{"compound": "Hf2ScN3", "space_group": "P-3m1", "method": "PET-MAD corrected by r²SCAN, by thermodynamic integration", "enthalpy of fusion from a DFT-corrected potential [kJ/mol]": 382.8, "relative volume change upon melting from a DFT-corrected interatomic potential [%]": 27.8, "Tm [K]": 3381}
{"compound": "NbN", "space_group": "Fm-3m", "observed": "melting point = 2477 K (cubic, approximate, uncertain owing to nitrogen loss)", "method": "PET-MAD corrected by r²SCAN, by thermodynamic integration", "enthalpy of fusion from a DFT-corrected potential [kJ/mol]": 81.6, "relative volume change upon melting from a DFT-corrected interatomic potential [%]": 19.0, "Tm [K]": 3008}